Simulation summary

r2SCAN+U+rVV10 run on Ni2NaRb3Cl9 (P-3m1, trigonal) finished: Ni atomic magnetic moment μ(Ni) = 1.53 μB
GW (G0W0@HSE06) run on C6H10O3 (P32, trigonal), under 6 GPa pressure finished: calculated electronic band gap = 8.19 eV
r2SCAN+rVV10 run on orthorhombic La4O4Se3(100)/hexagonal SrAgP(10-10) finished: work of separation (WoS) = 0.62 J/m2, shortest film–substrate distance = 2.20 angstrom, interface dipole Δ = 0.01 eV
r2SCAN run on CaSbF5 (C2/c, monoclinic) finished: E_hull = 80 meV/atom, cohesive energy of the solid = 4.45 eV/atom, ρ = 3.39 g/cm³, formation energy per atom including spin-orbit coupling = -3.150 eV/atom